First-principles data

- K4Ti2(O2)2F8·H2O (C2/c): DFT-r2SCAN cell volume (84 atoms) 1221 Å³
- SrCuTeF (P4/nmm): mBEEF cell volume 167.9 Å³, number of atoms in the cell 8
- NaNbMoO6 (P21): r²SCANh cell volume (Z = 2) 225.9 Å³, volume per atom 12.55 Å³
- BrCl (Cmcm): r²SCAN+rVV10 cell volume 224.9 Å³, number of formula units Z 4
- Mo3Cr2MnB4 (Amm2): DFT-r2SCAN cell volume (20 atoms) 204.6 Å³, volume per atom 10.23 Å³
- Cs2PbBrI3 (Immm): SevenNet-l3i5+D3(BJ) (machine-learned potential) cell volume 708.5 Å³, number of atoms in the cell 14
- BaCo4S4 (I4/m): DFT-r2SCAN cell volume (Z = 2) 307.1 Å³
- SrAuZn2Sn (I4mm): WC cell volume 220.5 Å³, number of formula units Z 2
- PdCu2Au (Pmmn): DFT-r2SCAN cell volume 110.6 Å³, number of formula units Z 2
- MgCa2F6 (P-31m): DFT-PBEsol cell volume (9 atoms) 120.4 Å³, volume per atom 13.38 Å³
- Ta4CrSi3 (I4/mcm): DFT-r2SCAN cell volume (Z = 4) 482.9 Å³
- Bi2InSe4I (R3m): r²SCAN+rVV10 cell volume (hexagonal axes) 757.0 Å³, number of atoms in the cell 24
- La2NiTiO6 (R-3): DFT-PBEsol (remark: not the ground state) cell volume (hexagonal axes, Z = 3) 352.5 Å³
- CaLa3Ni4O12 (Im-3): DFT-r2SCAN cell volume 437.6 Å³, number of atoms in the cell 40, volume per atom 10.94 Å³
- Li4AuBr5 (R3m): PET-OMat-S (machine-learned potential) cell volume (hexagonal axes) 801.6 Å³, number of formula units Z 3
- Li2La2V3O10 (I4/mmm): r²SCAN+U cell volume 372.0 Å³, number of atoms in the cell 34
- Fe3Pd5 (Cmmm): DFT-r2SCAN cell volume 225.6 Å³, number of atoms in the cell 16
- Nb16V15TeO80 (Cm): DFT-r2SCAN cell volume (Z = 2) 3705 Å³
- PtHf7V8W4O48 (P1): DFT-r2SCAN cell volume (Z = 1) 1164 Å³
- Na2SrCaMg2Si2N6 (C2): DFT-HSE06 cell volume 352.8 Å³, number of formula units Z 2
- MgCd3S2Se2 (R-3m): DFT-PBEsol cell volume (hexagonal axes) 490.4 Å³, number of formula units Z 3
- Sn4Hf3ZrS12 (Pm): DFT-PBEsol cell volume 458.2 Å³, number of atoms in the cell 20, volume per atom 22.91 Å³
- Pb6S5Se (P-3m1): PET-OMAD-S (machine-learned potential) cell volume 314.0 Å³, number of atoms in the cell 12
- NaLaZr2O6 (R3): DFT-HSE06 cell volume (hexagonal axes, 30 atoms) 406.0 Å³
- BaIr4Ge6 (I-42m): DFT-r2SCAN cell volume 409.2 Å³, number of atoms in the cell 22
- alpha-Sn (Fd-3m): DFT-PBE cell volume (8 atoms) 294.5 Å³, volume per atom 36.81 Å³
- Fe3Co2Ni (P4/mmm): DFT-PBE cell volume (6 atoms) 69.34 Å³
- Ba2ZnWO6 (Fm-3m): PET-OMAD-S (machine-learned potential) cell volume 530.9 Å³, number of atoms in the cell 40
- BaMoS3 (P63/mmc): SevenNet-l3i5 (machine-learned potential) cell volume 229.4 Å³, number of atoms in the cell 10, volume per atom 22.94 Å³
- scheelite-type BaMoO4 (I41/a): AM05 cell volume (24 atoms) 401.0 Å³
- VFeIrNi (P-1): DFT-r2SCAN (remark: doubtful) cell volume 49.66 Å³, number of atoms in the cell 4
- LuIn3 (Pm-3m): DFT-r2SCAN cell volume 94.87 Å³, number of formula units Z 1